Calculated properties

At the r²SCAN level, tetragonal TaNb₂Sb (No. 131) shows an unscreened free-carrier plasma energy ħω_p of 2.49 eV, a lowest of the three principal unscreened plasma energies of 2.43 eV, a lowest plasmon frequency of 20.31 eV, a solar absorptance at zero transmittance of 41 %, a T_lum (film thickness 10 nm) of 15 % and a spectral extent of optical hyperbolicity of 0.00 eV.
According to r²SCAN, tetragonal Mg₃Ag₇Ga₂ (No. 139) has a bare plasma frequency ω_pl of 7.22 eV, a √⟨v_F²⟩ of 11.7 ×10⁵ m/s, a ρλ of 11.3 ×10⁻¹⁶ Ω m², a minimum unscreened plasma frequency of 7.09 eV, a maximum plasma energy ħω_p of 7.29 eV and a ρ × λ (best axis) of 10.9 ×10⁻¹⁶ Ω m².
According to GGA-PBEsol, Ni4Au (R-3m) (remark: without LO-TO splitting) has an ω_max(Γ) of 293 cm^-1.
According to r2SCAN+rVV10, rhombohedral La₈AsTe₄S₃ (No. 166) has an ε_1 at 633 nm of 0.73 and an ε″(633 nm) of 2.5.